First-principles data

LiCa2AgBr6 (R3) | r2SCAN+D4 | low-frequency dielectric constant 8.3
Mg2BeS3 (Cc), +4.5% shear strain between [010] and [001] | DFT-r2SCAN | low-frequency dielectric constant 7.0
LaPtSbO6 (P312), +1.6% equibiaxial strain in (0001) | DFT-r2SCAN | low-frequency dielectric constant 13.6
In4Al3P6Sb (Cm) | DFT-r2SCAN | low-frequency dielectric constant 11.8
SbBO4 (I41/amd) | DFT-r2SCAN | low-frequency dielectric constant 11.9
Sr2Al2SiO7 (P21) | DFT-r2SCAN | low-frequency dielectric constant 7.6
BaB2HfO6 (R-3c) | DFT-PBEsol | low-frequency dielectric constant 12.7
K2NaH2F (Cm), -2.4% equibiaxial strain in (001) | DFT-PBEsol | low-frequency dielectric constant 16.7